First-principles data

ZrNbGa (P4/nmm), (100) slab, 5.7 Å thick / PBEsol / density of states within about 0.2 eV of the Fermi level 1.186 states/eV per atom
NaTiHfTe4 (Cm) / r2SCAN / density of states within about 0.2 eV of the Fermi level 0.620 states/eV per atom